First-principles data

crystal & symmetry & case & theory & calculated band gap [eV] & experiment \\
\hline
BeO & P63/m & at 3 GPa & SG4 & 6.66 & BeO (wurtzite, P63mc) at ambient pressure: band gap 10.59 eV \\